First-principles data

PuSr$_2$TlBr$_8$ in P2/m by r²SCAN+U -> mean Bader charge (Tl) 0.71 e, mean Bader charge (Sr) 1.61 e, mean Bader charge (Pu) 1.97 e, mean Bader charge (Br) -0.74 e
C$_9$H$_4$OF$_4$ in P1 by r²SCAN+rVV10 -> mean Bader charge (C) 0.38 e, mean Bader charge (O) -1.15 e, mean Bader charge (F) -0.67 e